First-principles data

Compound  Space group  Functional  Result  experiment
tetragonal MoLa3N5  I4/mcm, #140  r²SCAN  E_hull 12 meV/atom; crystal binding energy relative to isolated atoms 5.99 eV per atom; crystal density 6.85 g/cm^3  -
hexagonal K2S2  P63/mmc, #194  r2SCAN+rVV10  E_hull 8 meV/atom; crystal binding energy relative to isolated atoms 3.11 eV per atom; crystal density 2.03 g/cm^3  K2S2 (Na2O2 type, P-62m): density = 1.89 g/cm³ (sample heated to 320 C under N2)
tetragonal Ag2SrF8  I-4, #82  r²SCAN  E_hull 0.0 meV/atom; crystal binding energy relative to isolated atoms 3.37 eV per atom; crystal density 4.80 g/cm^3  -
cubic RuSeS  P213, #198  r²SCAN  E_hull 18 meV/atom; crystal binding energy relative to isolated atoms 4.52 eV per atom; crystal density 7.21 g/cm^3  -
Y2OBr3  C2/m  r2SCAN+rVV10  E_hull 11 meV/atom; crystal binding energy relative to isolated atoms 5.26 eV per atom; crystal density 4.78 g/cm^3  -
α-BaTiP2O8  -  r²SCAN  E_hull 0.0 meV/atom; crystal binding energy relative to isolated atoms 5.99 eV per atom; crystal density 3.74 g/cm^3  -
protoenstatite (MgSiO3)  -  r²SCAN  E_hull 6 meV/atom; crystal binding energy relative to isolated atoms 6.04 eV per atom; crystal density 3.10 g/cm^3  density = 3.101 g/cm³ (protoenstatite, X-ray density)
orthorhombic RuAlSr4O8  Cmmm, #65  r²SCAN  E_hull 0.0 meV/atom; crystal binding energy relative to isolated atoms 5.60 eV per atom; crystal density 5.45 g/cm^3  -
trigonal FeBPO6H2  P3221, #154  r2SCAN+U  E_hull 0.0 meV/atom; crystal density 3.11 g/cm^3  -
rhombohedral Na8GeSi6O18  R-3m, #166  r²SCAN  E_hull 4 meV/atom; crystal binding energy relative to isolated atoms 5.36 eV per atom; crystal density 3.13 g/cm^3  -
C10H12BrNO2  P21  r2SCAN+rVV10  E_hull 217 meV/atom; crystal binding energy relative to isolated atoms 4.72 eV per atom; crystal density 1.72 g/cm^3  -
rhombohedral CeLi3Te3  R-3, #148  r2SCAN+rVV10  E_hull 26 meV/atom; crystal binding energy relative to isolated atoms 3.74 eV per atom; crystal density 4.45 g/cm^3; formation enthalpy with spin-orbit coupling -1.345 eV per atom  -